DFT results

Formula & Symmetry & Method & Result \\
\hline
Mo3Nb2W4 & P-3m1 & DFT-PBEsol & unit cell volume 143.0 Å³; number of atoms in the cell 9 \\
AsB5N4 & I-4m2 & DFT-HSE06 & unit cell volume (20 atoms) 142.2 Å³; volume per atom 7.111 Å³ \\
ErGe2Ni2 & I4/mmm & PET-OMat-S (machine-learned potential) & unit cell volume 159.5 Å³; number of formula units Z 2 \\
NaO & P42/mmc & RPBE & unit cell volume (4 atoms) 70.37 Å³; volume per atom 17.59 Å³ \\
Ge3SiTiV & C2 & DFT-r2SCAN & unit cell volume (Z = 2) 175.5 Å³; volume per atom 14.63 Å³ \\
Ca2ZnO3 & P-3m1 & PBEsol+D3(BJ) & unit cell volume (6 atoms) 70.88 Å³ \\
P2S3 & P-1 & DFT (LDA) & unit cell volume 422.9 Å³; number of formula units Z 4; volume per atom 21.15 Å³ \\
Mo2V & P2_1/m & PET-OMat-S (machine-learned potential) & unit cell volume 89.88 Å³; number of atoms in the cell 6; volume per atom 14.98 Å³ \\
WCu5 & R32 & MACE-MPA-0 (machine-learned potential) & unit cell volume (hexagonal axes, Z = 3) 227.5 Å³ \\
Br4FrRb3 & Cmmm & PET-MAD-S 1.6 (machine-learned potential) & unit cell volume 717.8 Å³; number of atoms in the cell 16; volume per atom 44.86 Å³ \\
NbOsSb & F-43m & HSEsol & unit cell volume 230.5 Å³; number of atoms in the cell 12 \\
Fe2P-type dinickel phosphide & - & revTPSS & unit cell volume (Z = 3) 96.43 Å³ \\
GeO4Sn & Cmmm & rigid-ion Morse (force field) & unit cell volume 127.6 Å³; number of formula units Z 2; volume per atom 10.64 Å³ \\
Al3As5Ga3P & R3 & DFT-r2SCAN & unit cell volume (hexagonal axes, 36 atoms) 806.0 Å³ \\
Ba2Mg2Al5Ga & C222 & MACE-MPA-0 (machine-learned potential) & unit cell volume 503.1 Å³; number of atoms in the cell 20 \\
Tl3Ba2PaO6 & C2/m & DFT-r2SCAN & unit cell volume (Z = 2) 487.2 Å³; volume per atom 20.30 Å³ \\
BeMn3O6 & R3 & PET-OMat-S (machine-learned potential) & unit cell volume (hexagonal axes, 30 atoms) 309.3 Å³ \\
TaW3Ni2 & Fmm2 & DFT-r2SCAN & unit cell volume 344.3 Å³; number of atoms in the cell 24 \\
GeH2MgO4 & P2_1/c & r2SCAN+rVV10 & unit cell volume 122.7 Å³; number of atoms in the cell 16; volume per atom 7.670 Å³ \\
AgGa3Zn3 & P6_3/m & DFT-r2SCAN & unit cell volume (14 atoms) 230.2 Å³ \\
BiCaIO2 & Cmcm & DFT-HSE06 & unit cell volume 435.4 Å³; number of formula units Z 4 \\
Fe2Li5Mn5O12 & C2 & PBE+U & unit cell volume (Z = 2) 465.1 Å³ \\
CdMg2O3 & I4/mmm & r2SCAN+rVV10 & unit cell volume 129.1 Å³; number of formula units Z 2 \\
Y4Cr2NbSbO14 & C2/m & r2SCAN+U & unit cell volume 529.3 Å³; number of atoms in the cell 44; volume per atom 12.03 Å³ \\
AgLaSi & Cmcm & DFT-PBEsol & unit cell volume (Z = 4) 272.8 Å³ \\
CN7Nb8 & P-3m1 & SevenNet-0 (machine-learned potential) & unit cell volume 176.1 Å³; number of formula units Z 1 \\
SiO2 & P6222 & DFT-PBE & unit cell volume 126.1 Å³; number of formula units Z 3 \\
Mg3Co2O7 & Cmc21 & r2SCAN+U & unit cell volume (48 atoms) 439.7 Å³ \\
CuN2F2 & C2/m & r2SCAN+rVV10 & unit cell volume 137.0 Å³; number of atoms in the cell 10; volume per atom 13.70 Å³ \\
zinc-blende CuCl & F-43m & SCAN & unit cell volume 152.7 Å³; number of atoms in the cell 8 \\
AsN2SZr4 & P-6m2 & revTPSS & unit cell volume 122.0 Å³; number of atoms in the cell 8 \\
Bi3Ga2InN6 & P3m1 & PET-OMAD-S (machine-learned potential) & unit cell volume 193.4 Å³; number of atoms in the cell 12 \\